{"compound": "Pb(111)/MoN(101̄0) interface", "method": "r²SCAN+rVV10", "interfacial cleavage energy [J m⁻²]": 0.960, "adhesion energy Wad (capped at twice the metal's surface energy) [J m⁻²]": 0.931, "Young's contact angle [°]": 0, "interface distance d_int [angstrom]": 2.31}
{"compound": "NiAl(110) on La2O3(0001) (A-type sesquioxide structure)", "method": "r²SCAN+rVV10", "remark": "this method failed a lab check: a work of adhesion's change between two substrates", "interfacial cleavage energy [J m⁻²]": 1.05, "adhesion energy Wad (capped at twice the metal's surface energy) [J m⁻²]": 1.05, "Young's contact angle [°]": 118}
{"compound": "two-layer VF₄ slab", "method": "r²SCAN+rVV10", "reversible work of separation per unit interface area [J m⁻²]": 0.246, "shear stiffness [GPa/nm]": 38.2, "spacing between the closest atomic planes of the two layers [angstrom]": 1.415}
{"compound": "hexagonal TaS₂(0001) on rhombohedral MgPSe₃(0001)", "method": "r²SCAN+rVV10", "remark": "this method failed a lab check: work of separation", "work of separation (WoS) [J m⁻²]": 0.292}
{"compound": "α-Co₂Si(001) on trigonal BaSb₂O₆(112̄0)", "method": "r²SCAN+rVV10", "remark": "this method failed a lab check: work of separation", "work of separation (WoS) [J m⁻²]": 2.34}
{"compound": "Pd(111)/YF₃(111) interface", "method": "r²SCAN+rVV10", "remark": "this method failed a lab check: a work of adhesion's change between two substrates", "interfacial cleavage energy [J m⁻²]": 0.630, "adhesion energy Wad (capped at twice the metal's surface energy) [J m⁻²]": 0.635, "Young's contact angle [°]": 132}